Simulation summary

- ordered In0.5Ga0.5AlO3 in C2/c, No. 15: r2SCAN meta-GGA elastic modulus c$_{44}$ 79.4 GPa, elastic modulus c$_{55}$ 83.5 GPa, elastic modulus c$_{66}$ 54.6 GPa, elastic modulus c$_{15}$ -31.8 GPa, elastic modulus c$_{25}$ 16.2 GPa, elastic modulus c$_{35}$ -4.4 GPa
- Ba$_2$PbO$_4$ (001) (I4/mmm)/BeO (10$\bar{1}$0) (P6$_3$mc): r²SCAN+rVV10 with HSE06 band edges valence band discontinuity ΔE$_v$ (positive if higher in Ba$_2$PbO$_4$) 0.82 eV, conduction band discontinuity ΔE$_c$ (positive if higher in Ba$_2$PbO$_4$) -6.36 eV
- VPd7 in I4/mmm, +1% uniaxial strain along [110]: TASK near-Fermi-level density of states (DOS, window half-width ≈ 0.2 eV) 0.834 states/eV per atom
- Ti$_2$MnRh in Fm$\bar{3}$m, no. 225: r2SCAN meta-GGA partial DOS of Ti 3d states at E$_F$ per eV and Ti atom 0.22, partial DOS of Mn 3d states at E$_F$ per eV and Mn atom 0.20, partial DOS of Rh 4d states at E$_F$ per eV and Rh atom 0.084
- LaNi12B6 in Cmc21: r²SCAN+D3 longitudinal elastic wave velocity 6.67 km/s, shear wave velocity 3.64 km/s, characteristic Debye temperature Θ 561 K
- Gd3WO6(BO3) in P63: r2SCAN meta-GGA N$_V$ (300 K) 1.3e+20 cm⁻³, energy separation to the next valence band of the same spin 0.00 eV, absolute energy difference between the majority- and minority-spin VBMs 0.06 eV
- Ca5In4Al in P4/mmm: r2SCAN meta-GGA σ$_{abs}$/V for a small spherical nanoparticle in water at λ = 400–700 nm 22 μm²/μm³, σ$_{abs}$/V for a small spherical nanoparticle in water at λ = 700–1350 nm 6.4 μm²/μm³
- Rb4SnSiTe6 in P1, 119Sn Mössbauer spectrum: r²SCAN+rVV10 δ(Sn) relative to CaSnO$_3$ or SnO$_2$ 1.74 mm/s, QS(Sn) 0.95 mm/s, V$_{zz}$ at the Sn nucleus -10.1 ×10²¹ V/m², asymmetry parameter of the electric field gradient at Sn 0.94
- CaZnGe in F-43m: WC near-Fermi-level density of states (DOS, window half-width ≈ 0.2 eV) 0.109 states/eV per atom
- La4Al2O9 in P21/c: HSE06 hybrid DFT calculated minimum vertical gap between the valence and conduction bands 5.73 eV, calculated energy gap including spin-orbit interaction 5.71 eV
- KTaSBr$_4$ in C2, no. 5: r²SCAN+SOC E$_g$ (r2SCAN+SOC) 2.12 eV
- Ca2NiIrSn4 in Amm2: r2SCAN meta-GGA ρλ product along the least favorable axis 24.0 ×10⁻¹⁶ Ω m²
- NbWHfC$_3$ in P3m1, no. 156: r2SCAN meta-GGA near-Fermi-level density of states (DOS, window half-width ≈ 0.2 eV) 0.421 states/eV per atom
- C$_{14}$H$_{12}$ClIN$_2$O$_4$ in P$\bar{1}$, no. 2: r²SCAN+rVV10 energy above the convex hull 316 meV per atom, cohesion energy 4.90 eV atom⁻¹, crystal density 1.95 g/cm³, formation energy with SOC -0.207 eV atom⁻¹
- LiHg$_2$TlTe$_2$Se$_2$ in C2, no. 5: GAM lowest zone-centre optic mode frequency (negative when imaginary) 21.18 cm-1
- Sb$_3$O$_4$F in P2/c, no. 13: diffusion Monte Carlo on cohesion (with LDA's fixed nodes, against r²SCAN+rVV10) change in cohesive energy on going from DFT to diffusion QMC -0.15 eV atom⁻¹
- EuB$_2$O$_4$ in Pbcn, no. 60, for T = 300 K: r2SCAN meta-GGA median lifetime of phonons carrying heat along the worst-conducting direction 14 ps
- Sr4BiI5 in C2/m, O on Bi's site, in the growth that favours it most: r²SCAN+rVV10 with HSE06 band edges formation energy for E$_F$ in the middle of the band gap 1.41 eV
- BaCa2Zn4 in Immm: r2SCAN meta-GGA G 12.5 GPa, Young's modulus (Y) 33.2 GPa, Poisson's ratio ν 0.32, crystal density 4.17 g/cm³, bulk modulus 30.9 GPa, Ranganathan–Ostoja-Starzewski anisotropy index 0.71
- Cr$_2$OSe in P2$_1$/m, no. 11: r2SCAN meta-GGA net spin moment 0.00 μ_B/atom
- InP5 in Pmc21: HSE06+SOC intrinsic thermopower at 600 K with a scattering rate proportional to the density of states -320 μV K⁻¹, intrinsic thermopower at 900 K with a scattering rate proportional to the density of states -152 μV K⁻¹
- ZrMoN$_2$ in P6$_3$/mmc, no. 194: r2SCAN meta-GGA crystal density 8.20 g/cm³, energy above the convex hull of competing phases 343 meV per atom, cohesion energy 6.16 eV atom⁻¹, density of states at the Fermi level 0.26 per eV per atom
- Zr$_3$VN in C2/m, no. 12: PET-OMAD-S (machine-learned potential) mean atomic volume 17.0 Å^3/atom
- RbLuO$_2$ in P6$_3$/mmc, no. 194: r2SCAN meta-GGA 4p orbital population per Rb atom (occupied states) 5.9, band center ε_4p − E$_{VBM}$ of occupied Rb states -10.37 eV, 5d orbital population per Lu atom (occupied states) 1.3, band center ε_5d − E$_{VBM}$ of occupied Lu states -2.15 eV, 4f orbital population per Lu atom (occupied states) 14, band center ε_4f − E$_{VBM}$ of occupied Lu states -1.73 eV
- Sr2Co(PO4)2 in P21/c, (100) surface, ending in half a plane of Sr2O2 over PO: r²SCAN+U occupied surface-state level above the bulk VBM 0.37 eV, direction-averaged surface stress (tensile positive) 0.6 N/m
- Mg$_8$Zn$_2$Ga in C2/m, no. 12: r2SCAN meta-GGA spectral width of the hyperbolic regime 0.00 eV, average interband contribution to Im(ε) in the 800–2500 nm range 62
- RuRh$_2$Pt in I$\bar{4}$m2, no. 119: HSE06 hybrid DFT calculated bandgap 0.00 eV
- monoclinic HfO$_2$, tantalum at the hafnium position paired with carbon at the oxygen position ($\mathrm{Ta_{Hf}}$–$\mathrm{C_{O}}$): r2SCAN meta-GGA (remark: C_O–Ta_Hf(+7) may not be converged; the host may rearrange around C_O(+6); C_O(+6) may not be converged) binding energy E$_b$ (positive means attraction) for ($\mathrm{C_{O}}$-$\mathrm{Ta_{Hf}}$)$^{7+}$ formed from $\mathrm{C_{O}}^{6+}$ + $\mathrm{Ta_{Hf}}^{+}$ -1.98 eV
- CaNi$_2$Sb$_2$ in I4/mmm, no. 139: r2SCAN meta-GGA L* 75, CIELAB a* -4, b* (CIELAB color) 13, chroma C* 14
- HfTi$_2$B$_6$ in P6/mmm, no. 191: r2SCAN meta-GGA ρλ product along the least favorable axis 26.1 ×10⁻¹⁶ Ω m²
- PF3 in Ama2: G0W0+BSE binding energy of the lowest Q = 0 exciton 2.865 eV, lowest optically allowed excitonic transition energy 7.584 eV, n$_{BSE}$(589 nm) 1.398
- FrTlCl$_3$ in R$\bar{3}$, no. 148: r²SCAN+rVV10 E(VB) − E(VB−1) 1.46 eV